Cu3Sn (P63/mmc), (0001) surface, ending in Cu3Sn over Cu3Sn
functional: r2SCAN meta-GGA
surface energy σ: 1.03 J/m^2